1. bismuth nickel oxide (space group Imma): SCAN (remark: another spin order may be lower) net magnetisation per formula unit 0.99 μ_B
2. IrHo (space group Pm-3m): revTPSS (remark: 4f moments left out) net magnetic moment 0.00 μB/formula unit